Al3Cr4Y2C3 [C2/c, monoclinic] by r²SCAN => plasma energy 1.35 eV, root-mean-square Fermi velocity 1.56 ×10⁵ m/s, ρ_0λ product 48.9 ×10⁻¹⁶ Ω m², lowest Drude plasma frequency 1.18 eV, highest plasma frequency ω_p in any direction 1.45 eV, ρ × λ (best axis) 43.1 ×10⁻¹⁶ Ω m²